* Im-3m V(100) on Fm-3m TiC(100): r2SCAN+rVV10 work of interfacial separation 4.90 J/m², minimum interfacial distance 1.98 Å, contact potential difference (CPD) -0.748 eV
* cubic TiC(100) on a tetragonal HfGeO4(001) substrate: r2SCAN+rVV10 (remark: this method failed a lab check: work of separation) work of interfacial separation 1.01 J/m²
* rhombohedral NiS(11-20) on a SnSe(010) (Cmcm) substrate: r2SCAN+rVV10 (remark: this method failed a lab check: work of separation) work of interfacial separation 0.54 J/m²
* hexagonal BN(0001) on a monoclinic PbTi3O7(001) substrate: r2SCAN+rVV10 work of interfacial separation 0.347 J/m², minimum interfacial distance 2.75 Å, dipole-induced potential shift at the interface -0.244 eV